{"compound": "orthorhombic tantalum(V) oxide", "space_group": "No. 55", "method": "WC", "cell volume (Z = 2) [Å³]": 237.7}
{"compound": "orthorhombic Au₂CaSrZn", "space_group": "No. 44", "method": "hybrid DFT (HSE06)", "unit-cell volume (10 atoms) [Å³]": 252.3}
{"compound": "triclinic Cu₁₆O₃₂TaY₇", "space_group": "No. 1", "method": "r2SCAN+U", "volume of the unit cell [Å³]": 616.0, "number of formula units Z": 1}
{"compound": "tetragonal bismuth(V) fluoride", "space_group": "No. 87", "method": "hybrid DFT (HSE06)", "conventional cell volume [Å³]": 219.4, "number of formula units Z": 2}
{"compound": "orthorhombic B₂Ir₃", "space_group": "No. 74", "method": "DFT (r2SCAN)", "unit cell volume (Z = 4) [Å³]": 235.8}
{"compound": "rhombohedral C₃Si₂", "space_group": "No. 160", "method": "GFN1-xTB (tight binding)", "remark": "doubtful: it relaxed to a cell whose proportions differ from the given one's by over 8%", "unit cell volume (hexagonal axes) [Å³]": 316.4, "number of atoms in the cell": 30, "volume per atom [Å³]": 10.54}
{"compound": "tetragonal AlN₂Ni₆Tl", "space_group": "No. 123", "method": "DFT (PBE)", "unit cell volume [Å³]": 113.8, "number of formula units Z": 1}
{"compound": "Ge3Se4O2", "space_group": "P1", "method": "DFT (r2SCAN)", "unit cell volume [Å³]": 209.4, "number of atoms in the cell": 9, "volume per atom [Å³]": 23.26}
{"compound": "RuAg", "space_group": "P63/mmc", "method": "DFT (LDA)", "cell volume [Å³]": 58.02, "number of formula units Z": 2}
{"compound": "monoclinic Cu₂GeI₄", "space_group": "No. 10", "method": "optB86b-vdW", "unit cell volume (7 atoms) [Å³]": 214.0}
{"compound": "monoclinic ScSeTe", "space_group": "No. 8", "method": "DFT (LDA)", "cell volume V (12 atoms) [Å³]": 274.5}
{"compound": "trigonal elemental selenium", "space_group": "No. 152", "method": "DFT (PBEsol)", "volume of the unit cell [Å³]": 71.99, "number of atoms in the cell": 3, "volume per atom [Å³]": 24.00}
{"compound": "tetragonal CoGa₅Sm", "space_group": "No. 123", "method": "DFT (r2SCAN)", "volume of the conventional unit cell [Å³]": 121.6, "number of formula units Z": 1}
{"compound": "monoclinic CdCu₂Se₃SiTe", "space_group": "No. 8", "method": "DFT (r2SCAN)", "volume of the conventional unit cell (Z = 2) [Å³]": 380.1, "volume per atom [Å³]": 23.76}
{"compound": "orthorhombic Au₂InSnSr", "space_group": "No. 44", "method": "hybrid DFT (HSE06)", "conventional cell volume (10 atoms) [Å³]": 252.7}
{"compound": "rhombohedral Lu₂PtRu₃", "space_group": "No. 166", "method": "SevenNet-0 (machine-learned potential)", "unit cell volume (hexagonal axes) [Å³]": 318.0, "number of formula units Z": 3}